Simulation summary

compound; space group; functional; remark; total magnetic moment per formula unit [μB]
YbFe4Ge2; P42/mnm, no. 136; rMS-RPBEl; 4f moments left out; 6.97